Calculated properties

r2SCAN predicts that ordered Mg₆ZnIn₁.₅Ga₀.₅ (P6̄) has a unit cell volume (18 atoms) of 376.8 Å³.
EAM (force field) gives hexagonal Mg₂Ni (remark: doubtful: it relaxed to a cell whose proportions differ from the given one's by over 8%) a volume of the conventional unit cell (18 atoms) of 345.5 Å³.
r2SCAN gives Bi1 Li1 (P4/mmm) a volume of the conventional unit cell of 48.15 Å³ and a number of atoms in the cell of 2.
SCAN gives CuAu-ordered GaAlN2 (P-4m2) a cell volume of 43.38 Å³ and a number of formula units Z of 1.
r2SCAN+D3(BJ) predicts that C₁₂H₈N₄O₂ (C2/m) has a cell volume V (Z = 2) of 488.7 Å³.
r2SCAN predicts that BeHSCl (Cc) has a unit cell volume (16 atoms) of 272.2 Å³.
r2SCAN+rVV10 predicts that As4S3 (P21/m) has a unit-cell volume (14 atoms) of 372.7 Å³.
PBEsol gives alpha-trimanganese tetraoxide (remark: not the ground state) a cell volume V (28 atoms) of 310.0 Å³.
r2SCAN predicts that SrSn4(PO4)6 (R-3) has a cell volume (hexagonal axes) of 1403 Å³, a number of atoms in the cell of 105 and a volume per atom of 13.36 Å³.
PBE predicts that Au1 Ga1 Zr1 (P6̄m2) has a volume of the conventional unit cell of 112.9 Å³ and a number of atoms in the cell of 6.
r2SCAN+rVV10 predicts that Co1 Mo1 O6 Sr2 (R3̄) has a cell volume (hexagonal axes, 30 atoms) of 363.6 Å³.
HSE06 predicts that LaTaO4 (Cmc21) has a unit cell volume of 328.4 Å³, a number of atoms in the cell of 24 and a volume per atom of 13.68 Å³.
r2SCAN+rVV10 gives MoSn3As6 (P21) a unit cell volume of 1741 Å³ and a number of atoms in the cell of 80.
r2SCAN gives Ca3 Cd2 P4 (C2/m) a volume of the conventional unit cell (18 atoms) of 402.0 Å³.
r2SCAN+rVV10 predicts that S6 Sb2 Si3 (I4̄3m) has a unit-cell volume (44 atoms) of 1060 Å³.
OFR2 gives Co1 Si1 Ti1 (P6̄2m) a cell volume (9 atoms) of 113.3 Å³.
PBEsol gives spinel zinc indate a conventional cell volume (Z = 8) of 722.8 Å³.
r2SCAN gives K2 Se2 Zn1 (Ibam) a unit cell volume of 588.1 Å³, a number of atoms in the cell of 20 and a volume per atom of 29.41 Å³.
r2SCAN predicts that Na13 Nb4 O17 (P1̄) has a unit cell volume (34 atoms) of 410.4 Å³ and a volume per atom of 12.07 Å³.
HSE06 predicts that Cd1 Ce1 Ni1 (P6̄2m) has a unit cell volume (Z = 3) of 180.9 Å³.
r2SCAN+U+rVV10 gives Br8 Tl6 V1 (Fm3̄m) a volume of the unit cell of 2218 Å³ and a number of atoms in the cell of 60.
MACE-MPA-0 (machine-learned potential) predicts that ordered MnAu₅Al₀.₅In₀.₅ (I4/mmm) has a unit-cell volume of 533.7 Å³ and a number of atoms in the cell of 28.
SevenNet-l3i5 (machine-learned potential) gives Ir2 Nb1 O8 Ru1 (Cmm2) a unit cell volume of 270.0 Å³, a number of atoms in the cell of 24 and a volume per atom of 11.25 Å³.
r2SCAN predicts that Ca5 N6 Si2 (C2/c) has a cell volume V of 737.4 Å³ and a number of atoms in the cell of 52.
HSE06 predicts that Al2 N4 Si1 Zn1 (Pmn2₁) has a unit cell volume (16 atoms) of 165.4 Å³ and a volume per atom of 10.34 Å³.
MACE-MPA-0 (machine-learned potential) gives CdMg3O4 (Cm) a unit cell volume of 212.2 Å³ and a number of atoms in the cell of 16.
PBEsol predicts that Ba2SmInTe5 (Cmc21) has a unit cell volume (36 atoms) of 1270 Å³.
r2SCAN predicts that In4 S9 Sb2 (P3̄c1) has a unit-cell volume (30 atoms) of 704.1 Å³ and a volume per atom of 23.47 Å³.
r2SCAN gives B4 Ca2 Ir2 Ru3 (Fmmm) a cell volume of 607.6 Å³ and a number of atoms in the cell of 44.
r2SCAN predicts that antiperovskite Sc₃InN has a cell volume (Z = 1) of 88.35 Å³.
PBEsol predicts that PdAgZnAl (P42/mmc) has a unit-cell volume (8 atoms) of 116.9 Å³.
HSE06 predicts that Hf10 Pb1 Si1 (C2/m) has a volume of the unit cell of 521.2 Å³ and a number of atoms in the cell of 24.